compound; space group; measured; functional; remark; result
AgNO₂ (silver nitrite); Imm2; density 4.453 g/cm³ (orthorhombic, 299 K); r²SCAN+rVV10; -; "energy above hull 103 meV/atom; cohesive energy 3.60 eV/atom; density 4.99 g/cm³"
turquoise (CuAl₆(PO₄)₄(OH)₈·4H₂O); -; density 2.927 g/cm³ (turquoise, X-ray density); r²SCAN; -; "energy above hull 0.0 meV/atom; cohesive energy 4.89 eV/atom; density 2.95 g/cm³"
Cd₃O₄Zn; Cmmm; -; r²SCAN; -; "energy above hull 71 meV/atom; cohesive energy 3.29 eV/atom; density 7.90 g/cm³"
ZrHTeBr; R3m; -; r²SCAN+rVV10; -; "energy above hull 0.0 meV/atom; cohesive energy 4.21 eV/atom; density 5.87 g/cm³; formation energy with spin-orbit coupling -1.133 eV/atom"
BiFeO₆Sb; P3̄; -; r²SCAN+U; -; "energy above hull 55 meV/atom; density 7.13 g/cm³; formation energy with spin-orbit coupling -1.432 eV/atom"
Cu₂Fr₂HfSe₄; C222; -; r²SCAN+rVV10; -; "energy above hull 3 meV/atom; density 6.86 g/cm³; formation energy with spin-orbit coupling -1.128 eV/atom"
AgCoH₆Rb₂; P3̄m1; -; r²SCAN; -; "energy above hull 0.0 meV/atom; cohesive energy 2.52 eV/atom; density 3.77 g/cm³"
CsGdSSe; P6₃mc; -; r²SCAN+rVV10; -; "energy above hull 4 meV/atom; cohesive energy 4.78 eV/atom; density 5.40 g/cm³"
AcO₅SbZn; C2/c; -; r²SCAN; -; "energy above hull 6 meV/atom; cohesive energy 5.07 eV/atom; density 7.38 g/cm³; formation energy with spin-orbit coupling -2.343 eV/atom"
CdZnO2; Cm; -; r²SCAN; -; "energy above hull 85 meV/atom; cohesive energy 3.42 eV/atom; density 6.70 g/cm³"
Sc₂Te₃ (scandium(III) telluride); P1̄; Sc2Te3 (phase not stated): cohesive energy 4.38 eV per atom (heats of formation), density 5.29 g/cm³; r²SCAN+rVV10; -; "energy above hull 0.0 meV/atom; cohesive energy 4.63 eV/atom; density 5.27 g/cm³; formation energy with spin-orbit coupling -1.434 eV/atom"
NdSe₆Tl₃Tm₂; C2/m; -; r²SCAN+rVV10; 4f levels left out; "energy above hull 4 meV/atom; density 7.60 g/cm³; formation energy with spin-orbit coupling -1.555 eV/atom"
C₉H₁₀NO₉Sm; P1̄; -; r²SCAN+rVV10; 4f levels left out; "energy above hull 120 meV/atom; density 2.35 g/cm³"
F₄InV; C2/c; -; r²SCAN+U; -; "energy above hull 0.0 meV/atom; density 4.53 g/cm³"
O₆PdSr₄; R3̄c; -; r²SCAN; -; "energy above hull 0.0 meV/atom; cohesive energy 5.02 eV/atom; density 5.65 g/cm³"
AcAs; Fm-3m; -; r²SCAN+rVV10; -; "energy above hull 0.0 meV/atom; cohesive energy 5.23 eV/atom; density 7.59 g/cm³; formation energy with spin-orbit coupling -1.776 eV/atom"